DFT results

According to SCAN0, LuRh2ScTe2 (#115) has a unit cell volume of 124.2 Å³ and a number of formula units Z of 1.